DFT results

| Formula | Symmetry | Method | Remark | Result |
|---|---|---|---|---|
| hexagonal iron monogermanide | - | rev-vdW-DF2 | other calculations of this phase find no net moment | magnetic moment 1.37 μB/formula unit |
| Pt5Lu3Si | P-62m | PBE | - | magnetic moment per formula unit 0.00 μB |